Crystal & Space group & Functional & Unit cell volume [Å³] & Number of formula units Z & Volume per atom [Å³] \\
\hline
TaNbRh4Al6 & I4/mmm, No. 139 & optB86b-vdW & 346.3 & 2 & 14.43 \\